Computed values

Within DFT-r2SCAN, HgPt<sub>2</sub>S<sub>3</sub> (P-3m1) is found to have a unit-cell volume (12 atoms) of 232.8 Å³ and a volume per atom of 19.40 Å³. RbIBr<sub>3</sub> (Pmmn) was studied in r²SCAN+rVV10, where its conventional cell volume (10 atoms) equals 364.3 Å³. Within MS-PBEl, zinc-blende CdTe (F-43m) is found to have a unit cell volume (8 atoms) of 284.6 Å³. Within r²SCAN+U, K<sub>3</sub>V(PO<sub>4</sub>)<sub>2</sub> (P-3m1) is found to have a conventional cell volume of 188.7 Å³ and a number of formula units Z of 1. Within PBE+D3, zinc-blende GaP is found to have a cell volume V (8 atoms) of 164.4 Å³. Ag<sub>2</sub>PbSe<sub>2</sub>Te (Cmc2<sub>1</sub>) was studied in DFT-r2SCAN, where its cell volume (Z = 4) equals 738.4 Å³ and its volume per atom equals 30.77 Å³. BeCu<sub>2</sub>SnTe<sub>4</sub> (I-4) was studied in DFT-PBEsol, where its cell volume (16 atoms) equals 422.6 Å³. PdCd<sub>4</sub> (Im-3m) was studied in DFT-r2SCAN, where its unit cell volume equals 240.2 Å³, its number of formula units Z equals 2 and its volume per atom equals 24.02 Å³. LiCu<sub>2</sub>VSe<sub>4</sub> (Pma2) was studied in r²SCAN+rVV10, where its volume of the unit cell equals 355.2 Å³, its number of atoms in the cell equals 16 and its volume per atom equals 22.20 Å³. AgP<sub>3</sub>O<sub>8</sub> (C2/m) was studied in r²SCAN+D3(BJ)-ATM (remark: doubtful: it relaxed to a cell whose proportions differ from the given one's by over 8%), where its conventional cell volume equals 275.9 Å³ and its number of atoms in the cell equals 24. TaNbCo4 (P-6m2) was studied in DFT-PBEsol, where its volume of the unit cell equals 146.2 Å³, its number of atoms in the cell equals 12 and its volume per atom equals 12.18 Å³. Li<sub>2</sub>Ga<sub>2</sub>O(BO<sub>3</sub>)<sub>2</sub> (P2<sub>1</sub>/m) was studied in DFT-HSE06, where its volume of the unit cell equals 313.6 Å³ and its number of atoms in the cell equals 26.